First-principles data

formula	space group	case	theory	result
orthorhombic Nd2Cu2O5	Pbam	-	DFT (r2SCAN)	elastic stiffness constant C11 159 GPa; elastic stiffness constant C12 123 GPa; elastic stiffness constant C13 119 GPa; elastic stiffness constant C22 210 GPa; elastic stiffness constant C23 86.9 GPa; elastic stiffness constant C33 317 GPa
hexagonal La3CuSnS7	P6_3	-	DFT (r2SCAN)	band gap pressure coefficient 22.8 meV/GPa; calculated volume deformation potential of the band gap a_V -1.28 eV; calculated direct band gap deformation potential ∂E_g,dir/∂ln V -1.51 eV; modulus of hydrostatic compression 56.0 GPa
(100) monoclinic Y5CS5 surface	C2/m	d_slab = 17.2 Å	hybrid DFT (HSE06)	calculated E_g 0.00 eV
tetragonal Ag2InSnTe4	I-42m	tin-site aluminum, site fraction 1/4	MACE-MPA-0 (machine-learned potential)	substitutional energy -0.77 eV
orthorhombic Ca3YNP2	Immm	uniaxial strain ∥ [001]: +1.5%	DFT (r2SCAN)	directionally averaged hole effective mass (harmonic mean) 0.311 m₀; strain energy 1.939 meV/atom; σ_uniaxial (tensile > 0) 1.934 GPa
cubic ScVZn4	F-43m	-	DFT (r2SCAN)	3d orbital population per Sc atom (occupied states) 2.2; occupied Sc 3d band center relative to the Fermi level -1.69 eV; 3d orbital population per V atom (occupied states) 4.1; occupied V 3d band center relative to the Fermi level -1.23 eV; 3d orbital population per Zn atom (occupied states) 10; occupied Zn 3d band center relative to the Fermi level -7.52 eV
rhombohedral MgCdSSe	R3m	uniaxial strain ∥ [0001]: -1.5%	DFT-PBEsol	strain energy 1.103 meV/atom; σ_uniaxial (tensile > 0) -0.918 GPa
monoclinic Ca2InRuO6	C2/m	-	DFT (r2SCAN)	Weiss temperature -93 K